Hf2ZrGe2 in P4/mbm
functional: DFT-r2SCAN
total magnetic moment: 0.00 μB per formula unit